Formula  Space group  Theory  Result
Ag5PtPd4  P-1  r2SCAN  shear elastic modulus 45.1 GPa; elastic modulus 123 GPa; negative ratio of transverse to axial strain 0.36; theoretical density 12 g/cm3; inverse volume compressibility 146 GPa; Ranganathan–Ostoja-Starzewski anisotropy index 1.5
Mg2BaSe3  Immm  r²SCAN+rVV10 shifted to the HSE06 gap  long-wavelength limit of the optical refractive index n_∞ 2.29; electronic part of the relative permittivity (ε_el) 5.24; refractive index at 589 nm 2.40; long-wavelength birefringence 0.061; 589 nm birefringence 0.073; direct-transition absorption onset at α = 1 × 10⁴ cm⁻¹ 3.19 eV
Zn2TeS  Cm  r²SCAN + SOC  900 K thermoelectric power (TEP) without doping -402 μV/K
ZrCuZn2  Cmcm  r2SCAN  shortest Cu–Zn bond length 2.47 Å; shortest Zr–Cu bond length 2.72 Å